Simulation summary

amorphous lanthanum silicon aluminum oxide (La0.39Si0.36Al0.25O1.68) / r2SCAN+rVV10 (remark: a learned potential made the glass) / density 4.351 g/cm³ / Young's modulus 80.304 GPa / mean coordination of the cations 5.338 / mean bond length 2.135 Å / formation energy -3.391 eV/atom
a-Se-Te-In (24 at.% Te and 7 at.% In, balance Se) / r2SCAN+rVV10 (remark: a learned potential made the glass) / density 4.89 g/cm³
trigonal InAl3P3Sb in P3m1 / DFT (r2SCAN) / density 3.568 g/cm³ / mean distance to the nearest neighbour 2.436 Å / lattice constant a 4.058 Å / lattice constant c 13.40 Å / mean distance from the Al site to its 4 nearest neighbours 2.485 Å
Cu2InAlSe3S in P1 / hybrid DFT (HSE06) / density 4.961 g/cm³ / mean distance to the nearest neighbour 2.365 Å / lattice constant a 5.663 Å / lattice constant b 5.657 Å / lattice constant c 6.877 Å / mean distance from S to its 4 nearest neighbours 2.356 Å
Be2Zn3S3Te2 in R3m / DFT (r2SCAN) / density 4.505 g/cm³ / mean distance to the nearest neighbour 2.295 Å / lattice constant a 3.886 Å / lattice constant c 47.83 Å / mean distance from the Be site to its 4 nearest neighbours 2.339 Å
a-Si19Al18.2O57.8N5 / a learned potential / density 2.592 g/cm³ / number density 77.288 atoms/nm³ / mean coordination of the cations 4.149
olivine Co2SiO4 / DFT (r2SCAN) / density 4.77 g/cm³ / energy above competing phases 47 meV/atom / cohesive energy 5.54 eV/atom [lab value: density 4.63 g/cm³ (orthorhombic, 298 K)]
Ni0.25Co0.75TiO3 in R-3, randomly mixed alloy / r2SCAN+U / density 4.99 g/cm³ / volume above Vegard's law 0.0 %
amorphous zirconium barium silicon oxide (Zr0.58Ba0.33Si0.09O1.67) / r2SCAN+rVV10 (remark: a learned potential made the glass) / density 5.126 g/cm³ / Young's modulus 83.036 GPa / mean coordination of the cations 6.326 / mean bond length 2.345 Å / formation energy -3.493 eV/atom
orthorhombic Ag2Bi2SeS3 in Imm2 / r2SCAN+rVV10 / density 7.39 g/cm³ / energy above competing phases 45 meV/atom / cohesive energy 3.19 eV/atom
Ta4P metallic glass / DFT (r2SCAN) (remark: a learned potential made the glass) / density 14.6 g/cm³
tetragonal Li2SrPbO4 in I-42m / rev-vdW-DF2 / density 5.81 g/cm³ / energy above competing phases 28 meV/atom
Cs5Au5HgBi4 in P2/m / DFT (r2SCAN) / density 6.99 g/cm³ / energy above competing phases 28 meV/atom / cohesive energy 2.41 eV/atom
cubic Ti7GaN2 in Fm-3m / DFT (r2SCAN) / density 5.11 g/cm³
monoclinic Rh3Te8 in P2/m / DFT (r2SCAN) / density 7.79 g/cm³ / energy above competing phases 12 meV/atom / cohesive energy 3.52 eV/atom / states at Fermi level 0.43 per eV per atom
monoclinic Au2In5 in C2/m / DFT-PBEsol / density 9.866 g/cm³ / mean distance to the nearest neighbour 2.896 Å / lattice constant a 6.184 Å / lattice constant b 3.558 Å / lattice constant c 14.94 Å / β of the conventional cell 97.59 °
orthorhombic CaAgAs2 in Pnma / DFT (r2SCAN) / density 5.64 g/cm³ / energy above competing phases 96 meV/atom / cohesive energy 3.25 eV/atom / states at Fermi level 0.56 per eV per atom
monoclinic Ca2BiScO6 in P2_1/c / DFT (r2SCAN) / density 5.56 g/cm³ / cohesive energy 5.44 eV/atom
Sr2PtCd3Ga4 in P-4m2 / DFT (r2SCAN) / density 7.229 g/cm³ / mean distance to the nearest neighbour 2.822 Å / lattice constant a 4.527 Å / lattice constant c 11.05 Å / mean distance from the Cd site to its first shell of neighbours 2.694 Å
a-ITO (In:Sn = 83:17) / r2SCAN+rVV10 (remark: a learned potential made the glass) / density 6.87 g/cm³
tetragonal SmNi2Sb2 in P4/nmm / DFT (r2SCAN) / density 8.72 g/cm³
orthorhombic Zn4SiN4 in Pnma / DFT (r2SCAN) / density 4.81 g/cm³ / energy above competing phases 72 meV/atom / cohesive energy 3.67 eV/atom
rhombohedral MoSiC2 in R3m / DFT (r2SCAN) / density 5.94 g/cm³ / energy above competing phases 376 meV/atom / cohesive energy 6.23 eV/atom
orthorhombic CuHg2Se3 in Imm2 / DFT (r2SCAN) / density 7.49 g/cm³ / energy above competing phases 32 meV/atom / states at Fermi level 0.50 per eV per atom